Computed values

| formula | symmetry | functional | electron polaron level below the CBM [eV] | self-trapping energy EST for electrons [eV] |
|---|---|---|---|---|
| MgAl6O10 | Cm, No. 8 | r2SCAN meta-GGA | 1.98 | 0.12 |